First-principles data

Task: estimate the DFT (r2SCAN) result for tetragonal Ir-Pt compound IrPt4 (I4/m, No. 87).
Answer: plasma energy 5.66 eV, √⟨v_F²⟩ 3.58 ×10⁵ m/s, product of electrical resistivity ρ and carrier mean free path λ 6.28 ×10⁻¹⁶ Ω m², lowest plasma frequency ω_p 5.65 eV, largest principal plasma frequency 5.68 eV and ρλ along the most favorable axis 6.11 ×10⁻¹⁶ Ω m²

Task: estimate the DFT (r2SCAN) result for tetragonal B2GeMg2Ni5 (P4/mbm, No. 127).
Answer: plasma energy 4.13 eV, √⟨v_F²⟩ 3.79 ×10⁵ m/s, product of electrical resistivity ρ and carrier mean free path λ 12.0 ×10⁻¹⁶ Ω m², lowest plasma frequency ω_p 3.21 eV, largest principal plasma frequency 5.52 eV and ρλ along the most favorable axis 7.72 ×10⁻¹⁶ Ω m²

Task: estimate the DFT (r2SCAN) result for tetragonal zirconium manganese phosphide ZrMn4P2 (P4_2/mnm, No. 136).
Answer: plasma energy 2.08 eV, √⟨v_F²⟩ 1.86 ×10⁵ m/s, product of electrical resistivity ρ and carrier mean free path λ 23.7 ×10⁻¹⁶ Ω m², lowest plasma frequency ω_p 1.90 eV, largest principal plasma frequency 2.16 eV and ρλ along the most favorable axis 21.8 ×10⁻¹⁶ Ω m²

Task: estimate the DFT (r2SCAN) result for hexagonal Mg-Pd-In-Al compound Mg4Pd2InAl (P-6m2, No. 187).
Answer: plasma energy 6.04 eV, √⟨v_F²⟩ 9.12 ×10⁵ m/s, product of electrical resistivity ρ and carrier mean free path λ 13.1 ×10⁻¹⁶ Ω m², lowest plasma frequency ω_p 4.35 eV, largest principal plasma frequency 6.73 eV and ρλ along the most favorable axis 11.1 ×10⁻¹⁶ Ω m²

Q: What does DFT (r2SCAN) give for SrCaSn2 (Pmc21)?
A: The plasma energy is 2.02 eV, the √⟨v_F²⟩ is 3.58 ×10⁵ m/s, the product of electrical resistivity ρ and carrier mean free path λ is 48.9 ×10⁻¹⁶ Ω m², the lowest plasma frequency ω_p is 1.53 eV, the largest principal plasma frequency is 2.43 eV and the ρλ along the most favorable axis is 44.9 ×10⁻¹⁶ Ω m².

Q: What does DFT (r2SCAN) give for monoclinic Mg-Ag-Ga compound Mg4Ag3Ga4 (C2/m, No. 12)?
A: The plasma energy is 6.28 eV, the √⟨v_F²⟩ is 9.78 ×10⁵ m/s, the product of electrical resistivity ρ and carrier mean free path λ is 13.2 ×10⁻¹⁶ Ω m², the lowest plasma frequency ω_p is 4.06 eV, the largest principal plasma frequency is 7.65 eV and the ρλ along the most favorable axis is 9.42 ×10⁻¹⁶ Ω m².

Task: estimate the DFT (r2SCAN) result for tetragonal lanthanum nickel zinc antimonide La2Ni4ZnSb3 (P-4m2, No. 115).
Answer: plasma energy 3.60 eV, √⟨v_F²⟩ 4.30 ×10⁵ m/s, product of electrical resistivity ρ and carrier mean free path λ 17.3 ×10⁻¹⁶ Ω m², lowest plasma frequency ω_p 2.79 eV, largest principal plasma frequency 3.95 eV and ρλ along the most favorable axis 14.1 ×10⁻¹⁶ Ω m²

Q: What does DFT (r2SCAN) give for Hf3GeP2 (Immm)?
A: The plasma energy is 5.30 eV, the √⟨v_F²⟩ is 7.51 ×10⁵ m/s, the product of electrical resistivity ρ and carrier mean free path λ is 13.7 ×10⁻¹⁶ Ω m², the lowest plasma frequency ω_p is 4.67 eV, the largest principal plasma frequency is 5.89 eV and the ρλ along the most favorable axis is 11.8 ×10⁻¹⁶ Ω m².

Q: What does DFT (r2SCAN) give for triclinic La-Ni-Rh compound La3Ni2Rh4 (P-1, No. 2)?
A: The plasma energy is 2.63 eV, the √⟨v_F²⟩ is 2.83 ×10⁵ m/s, the product of electrical resistivity ρ and carrier mean free path λ is 21.6 ×10⁻¹⁶ Ω m², the lowest plasma frequency ω_p is 2.37 eV, the largest principal plasma frequency is 2.81 eV and the ρλ along the most favorable axis is 19.4 ×10⁻¹⁶ Ω m².

Q: What does DFT (r2SCAN) give for tetragonal Pd-In compound PdIn2 (I4/mcm, No. 140)?
A: The plasma energy is 6.58 eV, the √⟨v_F²⟩ is 9.35 ×10⁵ m/s, the product of electrical resistivity ρ and carrier mean free path λ is 11.5 ×10⁻¹⁶ Ω m², the lowest plasma frequency ω_p is 5.77 eV, the largest principal plasma frequency is 6.95 eV and the ρλ along the most favorable axis is 10.8 ×10⁻¹⁶ Ω m².

Q: What does DFT (r2SCAN) give for rhombohedral Mg-In compound MgIn (R-3m, No. 166)?
A: The plasma energy is 8.56 eV, the √⟨v_F²⟩ is 13.7 ×10⁵ m/s, the product of electrical resistivity ρ and carrier mean free path λ is 9.51 ×10⁻¹⁶ Ω m², the lowest plasma frequency ω_p is 7.37 eV, the largest principal plasma frequency is 9.10 eV and the ρλ along the most favorable axis is 8.79 ×10⁻¹⁶ Ω m².

Task: estimate the DFT (r2SCAN) result for cubic barium manganese protactinium oxide Ba4MnPa3O12 (Im-3m, No. 229).
Answer: plasma energy 0.60 eV, √⟨v_F²⟩ 0.51 ×10⁵ m/s, product of electrical resistivity ρ and carrier mean free path λ 75.5 ×10⁻¹⁶ Ω m² and transport spin polarization 100 %

Q: What does DFT (r2SCAN) give for orthorhombic Pd-In-Sn compound Pd6In5Sn (Cmmm, No. 65)?
A: The plasma energy is 6.44 eV, the √⟨v_F²⟩ is 9.55 ×10⁵ m/s, the product of electrical resistivity ρ and carrier mean free path λ is 11.9 ×10⁻¹⁶ Ω m², the lowest plasma frequency ω_p is 6.37 eV, the largest principal plasma frequency is 6.55 eV and the ρλ along the most favorable axis is 11.5 ×10⁻¹⁶ Ω m².

Task: estimate the DFT (r2SCAN) result for YPdGa (P-62m).
Answer: plasma energy 4.13 eV, √⟨v_F²⟩ 4.12 ×10⁵ m/s, product of electrical resistivity ρ and carrier mean free path λ 13.7 ×10⁻¹⁶ Ω m², lowest plasma frequency ω_p 3.51 eV, largest principal plasma frequency 5.14 eV and ρλ along the most favorable axis 9.08 ×10⁻¹⁶ Ω m²

Q: What does DFT (r2SCAN) give for tetragonal Sr-Au-Sn compound SrAu2Sn2 (P4/nmm, No. 129)?
A: The plasma energy is 5.18 eV, the √⟨v_F²⟩ is 8.51 ×10⁵ m/s, the product of electrical resistivity ρ and carrier mean free path λ is 16.1 ×10⁻¹⁶ Ω m², the lowest plasma frequency ω_p is 4.30 eV, the largest principal plasma frequency is 5.57 eV and the ρλ along the most favorable axis is 13.7 ×10⁻¹⁶ Ω m².

Q: What does DFT (r2SCAN) give for monoclinic Ba-Zn-Ga compound Ba8ZnGa2 (C2/m, No. 12)?
A: The plasma energy is 1.65 eV, the √⟨v_F²⟩ is 2.50 ×10⁵ m/s, the product of electrical resistivity ρ and carrier mean free path λ is 48.0 ×10⁻¹⁶ Ω m², the lowest plasma frequency ω_p is 1.43 eV, the largest principal plasma frequency is 1.92 eV and the ρλ along the most favorable axis is 36.9 ×10⁻¹⁶ Ω m².

Q: What does DFT (r2SCAN) give for orthorhombic Ni-Cu-Zn compound Ni2Cu2Zn3 (Cmmm, No. 65)?
A: The plasma energy is 6.30 eV, the √⟨v_F²⟩ is 7.48 ×10⁵ m/s, the product of electrical resistivity ρ and carrier mean free path λ is 9.67 ×10⁻¹⁶ Ω m², the lowest plasma frequency ω_p is 5.34 eV, the largest principal plasma frequency is 7.36 eV and the ρλ along the most favorable axis is 7.68 ×10⁻¹⁶ Ω m².

Task: estimate the DFT (r2SCAN) result for tetragonal lanthanum technetium silicide LaTcSi (P4/nmm, No. 129).
Answer: plasma energy 2.54 eV, √⟨v_F²⟩ 3.16 ×10⁵ m/s, product of electrical resistivity ρ and carrier mean free path λ 25.9 ×10⁻¹⁶ Ω m², lowest plasma frequency ω_p 2.39 eV, largest principal plasma frequency 2.61 eV and ρλ along the most favorable axis 25.4 ×10⁻¹⁶ Ω m²

Task: estimate the r²SCAN+rVV10 result for Sn3Sb (C222).
Answer: plasma energy 8.46 eV, √⟨v_F²⟩ 12.7 ×10⁵ m/s, product of electrical resistivity ρ and carrier mean free path λ 9.13 ×10⁻¹⁶ Ω m², lowest plasma frequency ω_p 8.03 eV, largest principal plasma frequency 8.71 eV and ρλ along the most favorable axis 8.80 ×10⁻¹⁶ Ω m²

Q: What does DFT (r2SCAN) give for Ag3Au6Zn (P21/m)?
A: The plasma energy is 7.17 eV, the √⟨v_F²⟩ is 11.3 ×10⁵ m/s, the product of electrical resistivity ρ and carrier mean free path λ is 11.2 ×10⁻¹⁶ Ω m², the lowest plasma frequency ω_p is 6.74 eV, the largest principal plasma frequency is 7.47 eV and the ρλ along the most favorable axis is 10.2 ×10⁻¹⁶ Ω m².

Q: What does DFT (r2SCAN) give for Ag2ZnSn (P4/mmm)?
A: The plasma energy is 8.28 eV, the √⟨v_F²⟩ is 12.8 ×10⁵ m/s, the product of electrical resistivity ρ and carrier mean free path λ is 9.59 ×10⁻¹⁶ Ω m², the lowest plasma frequency ω_p is 7.97 eV, the largest principal plasma frequency is 8.43 eV and the ρλ along the most favorable axis is 9.37 ×10⁻¹⁶ Ω m².

Q: What does r²SCAN+rVV10 give for HfSbTe (Immm)?
A: The plasma energy is 1.58 eV, the √⟨v_F²⟩ is 4.18 ×10⁵ m/s, the product of electrical resistivity ρ and carrier mean free path λ is 92.4 ×10⁻¹⁶ Ω m², the lowest plasma frequency ω_p is 0.93 eV, the largest principal plasma frequency is 2.04 eV and the ρλ along the most favorable axis is 64.6 ×10⁻¹⁶ Ω m².

Q: What does r²SCAN+rVV10 give for rhombohedral As3Se4TeY8 (R-3m, No. 166)?
A: The plasma energy is 3.75 eV, the √⟨v_F²⟩ is 6.20 ×10⁵ m/s, the product of electrical resistivity ρ and carrier mean free path λ is 23.1 ×10⁻¹⁶ Ω m², the lowest plasma frequency ω_p is 3.62 eV, the largest principal plasma frequency is 4.00 eV and the ρλ along the most favorable axis is 20.3 ×10⁻¹⁶ Ω m².

Task: estimate the DFT (r2SCAN) result for monoclinic AgGeIrO6 (C2/c, No. 15).
Answer: plasma energy 0.67 eV, √⟨v_F²⟩ 1.42 ×10⁵ m/s, product of electrical resistivity ρ and carrier mean free path λ 164 ×10⁻¹⁶ Ω m², lowest plasma frequency ω_p 0.45 eV, largest principal plasma frequency 0.80 eV and ρλ along the most favorable axis 116 ×10⁻¹⁶ Ω m²

Task: estimate the DFT (r2SCAN) result for tetragonal Sc-Nb-Cu compound Sc2NbCu (P4/mmm, No. 123).
Answer: plasma energy 4.14 eV, √⟨v_F²⟩ 3.97 ×10⁵ m/s, product of electrical resistivity ρ and carrier mean free path λ 11.9 ×10⁻¹⁶ Ω m², lowest plasma frequency ω_p 3.73 eV, largest principal plasma frequency 4.33 eV and ρλ along the most favorable axis 11.0 ×10⁻¹⁶ Ω m²

Q: What does DFT (r2SCAN) give for tetragonal Ta-Co-Ga compound TaCoGa2 (P4/mmm, No. 123)?
A: The plasma energy is 4.41 eV, the √⟨v_F²⟩ is 5.53 ×10⁵ m/s, the product of electrical resistivity ρ and carrier mean free path λ is 15.2 ×10⁻¹⁶ Ω m², the lowest plasma frequency ω_p is 2.53 eV, the largest principal plasma frequency is 5.10 eV and the ρλ along the most favorable axis is 11.4 ×10⁻¹⁶ Ω m².

Q: What does DFT (r2SCAN) give for trigonal CInNTi3 (P-3m1, No. 164)?
A: The plasma energy is 2.51 eV, the √⟨v_F²⟩ is 2.62 ×10⁵ m/s, the product of electrical resistivity ρ and carrier mean free path λ is 22.8 ×10⁻¹⁶ Ω m², the lowest plasma frequency ω_p is 1.35 eV, the largest principal plasma frequency is 2.93 eV and the ρλ along the most favorable axis is 16.8 ×10⁻¹⁶ Ω m².

Task: estimate the r²SCAN+rVV10 result for orthorhombic scandium bismuth antimonide Sc3BiSb2 (Immm, No. 71).
Answer: plasma energy 2.65 eV, √⟨v_F²⟩ 6.82 ×10⁵ m/s, product of electrical resistivity ρ and carrier mean free path λ 48.7 ×10⁻¹⁶ Ω m², lowest plasma frequency ω_p 2.62 eV, largest principal plasma frequency 2.68 eV and ρλ along the most favorable axis 48.0 ×10⁻¹⁶ Ω m²

Q: What does DFT (r2SCAN) give for tetragonal Cu-Au-Sn compound CuAuSn (I4/mmm, No. 139)?
A: The plasma energy is 7.14 eV, the √⟨v_F²⟩ is 11.1 ×10⁵ m/s, the product of electrical resistivity ρ and carrier mean free path λ is 11.2 ×10⁻¹⁶ Ω m², the lowest plasma frequency ω_p is 5.39 eV, the largest principal plasma frequency is 7.87 eV and the ρλ along the most favorable axis is 9.50 ×10⁻¹⁶ Ω m².

Task: estimate the DFT (r2SCAN) result for orthorhombic Nb-Mo-Ru compound Nb14MoRu (Cmmm, No. 65).
Answer: plasma energy 5.92 eV, √⟨v_F²⟩ 4.70 ×10⁵ m/s, product of electrical resistivity ρ and carrier mean free path λ 7.19 ×10⁻¹⁶ Ω m², lowest plasma frequency ω_p 4.89 eV, largest principal plasma frequency 7.08 eV and ρλ along the most favorable axis 5.09 ×10⁻¹⁶ Ω m²

Task: estimate the DFT (r2SCAN) result for hexagonal Pd-Al-Sn compound Pd6AlSn2 (P-62m, No. 189).
Answer: plasma energy 5.39 eV, √⟨v_F²⟩ 7.50 ×10⁵ m/s, product of electrical resistivity ρ and carrier mean free path λ 13.3 ×10⁻¹⁶ Ω m², lowest plasma frequency ω_p 5.30 eV, largest principal plasma frequency 5.55 eV and ρλ along the most favorable axis 11.6 ×10⁻¹⁶ Ω m²

Q: What does DFT (r2SCAN) give for trigonal Mg-Hf-Co compound MgHf3Co8 (P3m1, No. 156)?
A: The plasma energy is 2.91 eV, the √⟨v_F²⟩ is 2.07 ×10⁵ m/s, the product of electrical resistivity ρ and carrier mean free path λ is 14.3 ×10⁻¹⁶ Ω m², the lowest plasma frequency ω_p is 2.74 eV, the largest principal plasma frequency is 2.99 eV and the ρλ along the most favorable axis is 13.9 ×10⁻¹⁶ Ω m².